With r²SCAN, we obtain for Ta2W [C2/m, no. 12] a ΔHf of -0.06 eV/atom.
With r2SCAN+rVV10, we obtain for Zr2Te4O11Br2 [P-1] a shear modulus of 27.4 GPa, a Young's modulus E of 66.3 GPa, a lateral contraction ratio ν of 0.21, a crystallographic density Dx of 5.16 g/cc, a B of 29.8 GPa and a universal elastic anisotropy index of 2.1.
Calculations on InBiTa2O8 [P-1, no. 2] with PBEsol (remark: doubtful: the cell and its end members may not have kept one structure) yield an excess enthalpy over a mechanical mixture of P-1 BiTaO4 and P-1 InTaO4 of 3.261 meV per atom.
Calculations on PaCl4F [I4/m] with r2SCAN+rVV10 yield an ω_max(Γ) without LO-TO splitting of 356 cm^-1, a frequency of the most intense Raman mode in the 120–400 cm⁻¹ range of 355 cm^-1, a scattering efficiency S of the strongest band at Raman shifts from 120 to 400 cm⁻¹ of 480.9 10⁻⁹ per cm and steradian, an area of the dominant Raman band in the 120–400 cm⁻¹ window normalised to the whole-spectrum area of 36 % and a Raman efficiency summed over all non-longitudinal modes between 120 and 400 cm⁻¹ of 791.2 10⁻⁹ per cm and steradian.